ScSb2O4Cl (P4/mmm, #123) by DFT (PBEsol) → volume of the unit cell 114.4 Å³, number of atoms in the cell 8
calcium hafnium nitride (CaHfN2) (P4/nmm, #129) by DFT (PBEsol) → volume of the unit cell (Z = 2) 123.5 Å³
Ti3PO2 (P-3m1, #164) by DFT (r2SCAN) → volume of the unit cell 69.90 Å³, number of formula units Z 1, volume per atom 11.65 Å³
PuCm2O5 (R-3m, #166) by DFT (PBEsol) → volume of the unit cell (hexagonal axes, 24 atoms) 329.8 Å³, volume per atom 13.74 Å³
GeSiCSn (Pmm2) by DFT (PBEsol) → volume of the unit cell 71.36 Å³, number of formula units Z 1, volume per atom 17.84 Å³
La-Mg-Ga compound La3Mg4Ga4 (Immm, #71) by DFT (r2SCAN) → volume of the unit cell (Z = 2) 532.2 Å³
Zn2GeO4 (I-42d, #122) by rigid-ion Morse (force field) → volume of the unit cell 337.3 Å³, number of formula units Z 4
BaBiAs2 (C2/m) by DFT (r2SCAN) → volume of the unit cell (Z = 4) 501.0 Å³, volume per atom 31.31 Å³